Calculated properties

MnAu2Al in No. 47; hybrid DFT (HSE06) (remark: doubtful: it includes the strain energy of another functional's geometry); E_f -0.35 eV/atom
Ca3Co4As4 in No. 217; DFT (r2SCAN); logarithmic derivative of the magnetic moment with respect to volume 2.21; B 94.5 GPa
InPaO3 in No. 221; hybrid DFT (HSE06); magnetization M 0.00 μB/atom
rocksalt cesium fluoride; r²SCAN+rVV10; elastic modulus C33 59.5 GPa; elastic modulus C44 6.6 GPa; elastic modulus C66 6.6 GPa; vs experiment: C44 7.58 GPa (rocksalt)